At the r²SCAN level, monoclinic Rh₃Ir₇ (C2/m, #12) shows a bulk modulus of 351 GPa. At the MACE-MPA-0 (machine-learned potential) level, tetragonal ScIrRuB₂ (I4̄m2, #119) shows a bulk modulus of 179 GPa. According to PBEsol, a neutral Ni vacancy in Zr2Pt3NiSi4 (P-4m2) (40-atom cell, from the pure elements) has a formation energy of 1.68 eV. At the HSE06 level, a (1 1 0)-oriented tetragonal Ag₂GaAlS₄ surface (I4̄, #82) (outermost layer S, subsurface AgGa, from the bulk band edges) shows a surface ionization energy of 6.71 eV. At the GFN1-xTB (tight binding) level, Ga4AlN5 (R3m) (remark: without LO-TO splitting) shows a highest zone-center phonon of 528 cm-1. At the r²SCAN level, orthorhombic CuPtNi₂Al₂ (Amm2, #38) (+1.6% uniaxial strain along [001], other dimensions held) shows a density of states within about 0.2 eV of the Fermi level of 0.418 states/eV per atom, an energy relative to the unstrained cell of 2.449 meV/atom and a uniaxial stress, positive in tension of 3.786 GPa. According to r2SCAN+rVV10 with HSE06 band edges, F4̄3m TiNiSn (110) on F4̄3m ZrCoBi (110) has a valence offset (film less substrate) of 0.277 eV and a conduction offset (film less substrate) of -0.423 eV. At the r2SCAN with HSE06 band edges level, V_Sb in orthorhombic RhSbS₃ (Pnma, #62) (in the growth that favours it most) (remark: further charges may be stable) shows a formation energy with Fermi level at valence band top (charge +1) of 1.74 eV, a formation energy with Fermi level at valence band top (charge -1) of 1.90 eV, a formation energy with Fermi level at valence band top (charge -2) of 2.26 eV and a formation energy with Fermi level at valence band top (charge -3) of 2.94 eV.